Calculated properties

r2SCAN+rVV10 gives trigonal VWSTe3 (space group #156) (FM) a net moment of 0.16 μB/atom.
r2SCAN with HSE06 band edges predicts that a Si-for-B substitution in monoclinic PbNaB5O9 (space group #14) (Wyck. 4e, frac. coords 0.33 0.11 0.73, defect's lowest-energy growth limit) (remark: further charges may be stable) has a formation energy with Fermi level at valence band top (charge +1) of -2.17 eV.
r2SCAN gives Pr4NS3Cl3 (space group P63mc) an electrons per atom (filled shells, Cl 3p) of 5.5 and a band centre from the valence band top (filled shells, Cl 3p) of -3.48 eV.
r2SCAN predicts that orthorhombic CoTaB (space group #59) has a nearest neighbours (Co–B) of 2.10 Å and a nearest neighbours (Ta–B) of 2.39 Å.